Calculations on a (100) slab of tetragonal intermetallic SrPd2Au4 (space group I4/mmm) (film thickness 3.5 Å) with HSE06 (remark: doubtful: it includes the strain energy of another functional's geometry) yield an E_surf of 1.12 J m⁻².